First-principles data

formula, space group, method, result
OsFeTe4, #10, r²SCAN, iron 3d occupation number per atom 7.1; occupied Fe 3d band center relative to the valence band maximum -1.39 eV; osmium 5d occupation number per atom 7.3; occupied Os 5d band center relative to the valence band maximum -2.39 eV; tellurium 5s occupation number per atom 1.8; occupied Te 5s band center relative to the valence band maximum -12.05 eV
PtCo5, #65, r²SCAN, cobalt 3d occupation number per atom 7.7; Co 3d-band center vs. EF (occupied states) -2.91 eV; platinum 5d occupation number per atom 9.1; Pt 5d-band center vs. EF (occupied states) -4.25 eV
BaHo2CuO5, Pnma, r²SCAN+U, barium 5p occupation number per atom 5.9; occupied Ba 5p band center relative to the valence band maximum -10.95 eV; holmium 5d occupation number per atom 1.3; occupied Ho 5d band center relative to the valence band maximum -2.71 eV; copper 3d occupation number per atom 9.2; occupied Cu 3d band center relative to the valence band maximum -3.52 eV
VZnAs2O7, #14, r²SCAN+U, arsenic 4p occupation number per atom 1.4; occupied As 4p band center relative to the valence band maximum -5.34 eV; oxygen 2p occupation number per atom 5.0; occupied O 2p band center relative to the valence band maximum -3.82 eV
U3NaK4O12, #229, r²SCAN, potassium 3p occupation number per atom 6.0; K 3p-band center vs. EF (occupied states) -11.96 eV; uranium 6d occupation number per atom 1.7; U 6d-band center vs. EF (occupied states) -3.15 eV; uranium 5f occupation number per atom 2.5; U 5f-band center vs. EF (occupied states) -1.84 eV
Hg7Ag2P8Br6, #12, r²SCAN, silver 4d occupation number per atom 9.9; occupied Ag 4d band center relative to the valence band maximum -3.19 eV; mercury 5d occupation number per atom 9.9; occupied Hg 5d band center relative to the valence band maximum -6.97 eV; phosphorus 3p occupation number per atom 3.6; bromine 4p occupation number per atom 5.7
C12H26N8O10Pt, #2, r²SCAN+rVV10, platinum 5d occupation number per atom 8.5; occupied Pt 5d band center relative to the valence band maximum -0.87 eV; carbon 2p occupation number per atom 2.6; occupied C 2p band center relative to the valence band maximum -4.89 eV; oxygen 2p occupation number per atom 4.6; occupied O 2p band center relative to the valence band maximum -3.77 eV
IrNi3, #65, r²SCAN, nickel 3d occupation number per atom 8.8; Ni 3d-band center vs. EF (occupied states) -2.20 eV; iridium 5d occupation number per atom 8.0; Ir 5d-band center vs. EF (occupied states) -3.72 eV
C7H11MnN2O4P, #4, r²SCAN+rVV10, nitrogen 2p occupation number per atom 3.5; occupied N 2p band center relative to the valence band maximum -5.80 eV; hydrogen 1s occupation number per atom 0.6; occupied H 1s band center relative to the valence band maximum -7.36 eV; manganese 3d occupation number per atom 5.2; occupied Mn 3d band center relative to the valence band maximum -1.73 eV
C8H10N4NiO6, #14, r²SCAN+rVV10, nickel 3d occupation number per atom 8.3; occupied Ni 3d band center relative to the valence band maximum -1.15 eV; carbon 2p occupation number per atom 2.6; occupied C 2p band center relative to the valence band maximum -5.36 eV; oxygen 2p occupation number per atom 4.8; occupied O 2p band center relative to the valence band maximum -3.91 eV
ZnAl2S4, I-4, r²SCAN, zinc 3d occupation number per atom 10; occupied Zn 3d band center relative to the valence band maximum -5.81 eV; aluminum 3p occupation number per atom 1.6; sulfur 3p occupation number per atom 4.9; occupied S 3p band center relative to the valence band maximum -2.10 eV
Ag3Mg2Sc, #123, r²SCAN, scandium 3d occupation number per atom 1.9; Sc 3d-band center vs. EF (occupied states) -1.76 eV; silver 4d occupation number per atom 9.8; Ag 4d-band center vs. EF (occupied states) -5.35 eV
In2HgRb2I6, #2, r²SCAN+rVV10, indium 5p occupation number per atom 1.7; iodine 5p occupation number per atom 5.4; occupied I 5p band center relative to the valence band maximum -1.62 eV
UCrLi2Se4, #10, r²SCAN, chromium 3d occupation number per atom 4.7; Cr 3d-band center vs. EF (occupied states) -2.57 eV; uranium 6d occupation number per atom 2.3; uranium 5f occupation number per atom 3.0; U 5f-band center vs. EF (occupied states) -0.85 eV; selenium 4p occupation number per atom 4.7
Sn2RhLa5, #55, r²SCAN, tin 5s occupation number per atom 1.4; Sn 5s-band center vs. EF (occupied states) -6.98 eV; tin 5p occupation number per atom 3.0; Sn 5p-band center vs. EF (occupied states) -1.60 eV
C17H11BCl2F2N2O2, #2, r²SCAN+rVV10, fluorine 2p occupation number per atom 5.5; occupied F 2p band center relative to the valence band maximum -4.72 eV
LiLaC2N4, #11, r²SCAN, lanthanum 5d occupation number per atom 1.2; occupied La 5d band center relative to the valence band maximum -3.72 eV; lanthanum 4f occupation number per atom 0.2; occupied La 4f band center relative to the valence band maximum -2.29 eV; carbon 2p occupation number per atom 1.9; occupied C 2p band center relative to the valence band maximum -4.69 eV
Tl2Y2Te3Se, P3m1, r²SCAN+rVV10, tellurium 5p occupation number per atom 4.6; occupied Te 5p band center relative to the valence band maximum -2.43 eV; selenium 4p occupation number per atom 4.7; occupied Se 4p band center relative to the valence band maximum -2.98 eV
KGeAsTe3, #11, r²SCAN+rVV10, tellurium 5p occupation number per atom 4.3; occupied Te 5p band center relative to the valence band maximum -2.45 eV
CaMn6AlGe5, Cm, r²SCAN, germanium 4p occupation number per atom 3.2; Ge 4p-band center vs. EF (occupied states) -3.33 eV
IrNiFe, #44, r²SCAN, iron 3d occupation number per atom 6.6; Fe 3d-band center vs. EF (occupied states) -3.36 eV; nickel 3d occupation number per atom 8.8; Ni 3d-band center vs. EF (occupied states) -2.01 eV; iridium 5d occupation number per atom 8.1; Ir 5d-band center vs. EF (occupied states) -3.51 eV
tetragonal zircon BiVO4, I41/amd, r²SCAN, bismuth 6s occupation number per atom 1.8; occupied Bi 6s band center relative to the valence band maximum -7.70 eV; bismuth 6p occupation number per atom 1.1; occupied Bi 6p band center relative to the valence band maximum -4.16 eV; vanadium 3d occupation number per atom 2.9; occupied V 3d band center relative to the valence band maximum -3.35 eV
delta-Al3Pd2, #164, r²SCAN, palladium 4d occupation number per atom 9.3; Pd 4d-band center vs. EF (occupied states) -4.31 eV; aluminum 3p occupation number per atom 2.1; Al 3p-band center vs. EF (occupied states) -3.71 eV
Os3UCe2, #166, r²SCAN, uranium 5f occupation number per atom 2.9; U 5f-band center vs. EF (occupied states) -1.94 eV; osmium 5d occupation number per atom 6.7; Os 5d-band center vs. EF (occupied states) -2.82 eV
CaRb3As2O6, #164, r²SCAN, oxygen 2p occupation number per atom 5.1; O 2p-band center vs. EF (occupied states) -2.77 eV
TlRbSiSeS2, #12, r²SCAN+rVV10, selenium 4p occupation number per atom 4.7; occupied Se 4p band center relative to the valence band maximum -1.69 eV; sulfur 3p occupation number per atom 4.7; occupied S 3p band center relative to the valence band maximum -2.53 eV
Sn2O4C, #19, r²SCAN, tin 5s occupation number per atom 1.7; occupied Sn 5s band center relative to the valence band maximum -3.66 eV; tin 5p occupation number per atom 1.1; occupied Sn 5p band center relative to the valence band maximum -2.81 eV; carbon 2p occupation number per atom 1.4; occupied C 2p band center relative to the valence band maximum -7.17 eV
Gd5O10Te2Cl3, #12, r²SCAN, gadolinium 5d occupation number per atom 1.2; occupied Gd 5d band center relative to the valence band maximum -2.41 eV; gadolinium 4f occupation number per atom 7.1; occupied Gd 4f band center relative to the valence band maximum -2.41 eV; tellurium 5s occupation number per atom 1.3; occupied Te 5s band center relative to the valence band maximum -8.17 eV
MoAlBa2O6, #139, r²SCAN+U, barium 5p occupation number per atom 5.9; occupied Ba 5p band center relative to the valence band maximum -11.34 eV; aluminum 3p occupation number per atom 0.7; occupied Al 3p band center relative to the valence band maximum -5.37 eV; molybdenum 4d occupation number per atom 3.6; occupied Mo 4d band center relative to the valence band maximum -4.83 eV
TiThCeN4, #63, r²SCAN, cerium 5d occupation number per atom 1.5; occupied Ce 5d band center relative to the valence band maximum -2.94 eV; cerium 4f occupation number per atom 1.0; occupied Ce 4f band center relative to the valence band maximum -1.51 eV; thorium 6d occupation number per atom 1.6; occupied Th 6d band center relative to the valence band maximum -3.17 eV
NbFeRhZn, F-43m, r²SCAN, niobium 4d occupation number per atom 4.4; Nb 4d-band center vs. EF (occupied states) -2.72 eV; iron 3d occupation number per atom 6.9; Fe 3d-band center vs. EF (occupied states) -1.99 eV; rhodium 4d occupation number per atom 8.4; Rh 4d-band center vs. EF (occupied states) -3.14 eV
CaSn2O10P2, #70, r²SCAN, tin 5s occupation number per atom 0.7; occupied Sn 5s band center relative to the valence band maximum -7.53 eV; tin 5p occupation number per atom 0.9; occupied Sn 5p band center relative to the valence band maximum -4.88 eV; phosphorus 3p occupation number per atom 1.0; occupied P 3p band center relative to the valence band maximum -5.74 eV